{"compound": "Gd2O2Se", "space_group": "P-3m1", "method": "DFT (PBEsol)", "unit cell volume (5 atoms) [Å³]": 87.70}
{"compound": "Y3PtLi2", "space_group": "P-3m1", "method": "SevenNet-0 (machine-learned potential)", "unit cell volume (Z = 1) [Å³]": 139.4, "volume per atom [Å³]": 23.24}
{"compound": "Ti2Si3C5", "space_group": "R3m", "method": "PET-OMat-S (machine-learned potential)", "unit cell volume (hexagonal axes, Z = 3) [Å³]": 347.8}
{"compound": "HfScRh2Cu2Si4", "space_group": "C222", "method": "PET-MAD-S 1.6 (machine-learned potential)", "unit cell volume [Å³]": 293.5, "number of formula units Z": 2}
{"compound": "Nb4GaSi", "space_group": "P4/mcc", "method": "r2SCAN meta-GGA", "unit cell volume [Å³]": 199.9, "number of atoms in the cell": 12}
{"compound": "ScVAsPO8", "space_group": "Cm", "method": "PET-OMat-S (machine-learned potential)", "unit cell volume [Å³]": 293.2, "number of atoms in the cell": 24, "volume per atom [Å³]": 12.22}
{"compound": "hcp Cd", "space_group": "P6_3/mmc", "method": "r2SCAN meta-GGA", "remark": "doubtful: it relaxed to a cell whose proportions differ from the given one's by over 8%", "unit cell volume [Å³]": 43.85, "number of atoms in the cell": 2}
{"compound": "orthorhombic CaNbO3", "method": "r2SCAN meta-GGA", "unit cell volume (Z = 4) [Å³]": 244.6, "volume per atom [Å³]": 12.23}
{"compound": "Mo2TiVO8", "space_group": "Cmmm", "method": "HSE06 hybrid DFT", "remark": "not the ground state", "unit cell volume (24 atoms) [Å³]": 252.2}
{"compound": "TiAl2", "space_group": "P-3m1", "method": "DFT (PBE)", "unit cell volume (Z = 1) [Å³]": 50.13}
{"compound": "SrLaV2O6", "space_group": "I-4", "method": "r2SCAN+U+rVV10", "unit cell volume (Z = 2) [Å³]": 232.6}
{"compound": "Cu4Te3Se", "space_group": "Pmm2", "method": "r2SCAN meta-GGA", "unit cell volume [Å³]": 180.8, "number of formula units Z": 1, "volume per atom [Å³]": 22.60}
{"compound": "ordered KNa0.5Li0.5Te", "space_group": "P-4m2", "method": "PET-OMat-S (machine-learned potential)", "unit cell volume (6 atoms) [Å³]": 200.1}
{"compound": "Fr4SeS5", "space_group": "Cm", "method": "r2SCAN meta-GGA", "unit cell volume [Å³]": 748.6, "number of formula units Z": 2}
{"compound": "LiCuMnS2", "space_group": "P2/m", "method": "HSE06 hybrid DFT", "unit cell volume [Å³]": 168.1, "number of formula units Z": 2, "volume per atom [Å³]": 16.81}
{"compound": "Mn2MoAl", "space_group": "Fm-3m", "method": "r2SCAN meta-GGA", "unit cell volume [Å³]": 231.5, "number of formula units Z": 4}
{"compound": "PrCoGe2", "space_group": "Cmcm", "method": "r2SCAN meta-GGA", "unit cell volume (Z = 4) [Å³]": 301.1}
{"compound": "SrMgGa2", "space_group": "Fm-3m", "method": "MACE-MPA-0 (machine-learned potential)", "unit cell volume (Z = 4) [Å³]": 378.3}
{"compound": "TiPdGe", "space_group": "P-62m", "method": "DFT (PBEsol)", "unit cell volume (9 atoms) [Å³]": 137.2}
{"compound": "ordered Ba0.5Ca0.5Zn0.5Mg0.5", "space_group": "F-43m", "method": "r2SCAN+rVV10", "unit cell volume (16 atoms) [Å³]": 514.6, "volume per atom [Å³]": 32.16}
{"compound": "MgInAlTe4", "space_group": "I-4", "method": "r2SCAN+rVV10", "unit cell volume [Å³]": 476.0, "number of atoms in the cell": 14}
{"compound": "Cs2WO2S2", "space_group": "C2/c", "method": "HSE06 hybrid DFT", "unit cell volume [Å³]": 861.0, "number of atoms in the cell": 28}
{"compound": "YAlF6", "space_group": "Fm-3m", "method": "HISS", "unit cell volume (Z = 4) [Å³]": 500.9, "volume per atom [Å³]": 15.65}
{"compound": "Cu3AgO4", "space_group": "Cmmm", "method": "r2SCAN meta-GGA", "unit cell volume (16 atoms) [Å³]": 186.4}